DFT results

Zr<sub>4</sub>GeSn<sub>3</sub> (P-43m, #215) / hybrid DFT (HSE06) / unit cell volume (8 atoms) 268.8 Å³
AlH3 (Pnnm) / SevenNet-0 (machine-learned potential) / unit cell volume (24 atoms) 235.2 Å³
LaAgTa2O7 (P4122) / DFT (r2SCAN) / unit cell volume (44 atoms) 590.0 Å³
Mo2F5 (C2/c) / PET-OMat-S (machine-learned potential) (remark: not the ground state; doubtful: it relaxed to a cell whose proportions differ from the given one's by over 8%) / unit cell volume 474.3 Å³ / number of formula units Z 4
cubic V<sub>3</sub>Si / DFT (PBEsol) / unit cell volume 100.6 Å³ / number of formula units Z 2
sodium gadolinium oxide (NaGdO<sub>2</sub>) (I4<sub>1</sub>/amd, #141) / DFT (r2SCAN) / unit cell volume (16 atoms) 226.6 Å³ / volume per atom 14.16 Å³
AgGaSTe (Cc) / DFT (r2SCAN) / unit cell volume (Z = 4) 412.3 Å³
Y3Bi5O12 (I-43m) / DFT (r2SCAN) / unit cell volume (80 atoms) 1326 Å³
Hf<sub>2</sub>CrIn intermetallic (P4/mmm, #123) / DFT (r2SCAN) / unit cell volume (4 atoms) 75.85 Å³
CaBa<sub>4</sub>Se<sub>3</sub>S<sub>2</sub> (Cm, #8) / DFT (PBEsol) / unit cell volume (20 atoms) 638.0 Å³ / volume per atom 31.90 Å³
Pb<sub>3</sub>ZnSe<sub>2</sub>Te<sub>2</sub> (R3m, #160) / DFT (r2SCAN) / unit cell volume (hexagonal axes, 24 atoms) 731.6 Å³ / volume per atom 30.48 Å³
scandium aluminum oxide (ScAlO<sub>3</sub>) (R3c, #161) / DFT (r2SCAN) / unit cell volume (hexagonal axes) 293.2 Å³ / number of atoms in the cell 30